DFT results

Be2Ga4Sn2SiO14 in P21
functional: r2SCAN with the gap of HSE06, with independent particles
max. principal optical refractive index extrapolated to zero photon energy: 1.84
single-oscillator energy E0: 11.4 eV